First-principles data

Task: estimate the DFT-r2SCAN result for Zr2HfCN2 (space group I4/mmm) (on the lattice of Ti2HfCN2).
Answer: theoretical band gap 0.00 eV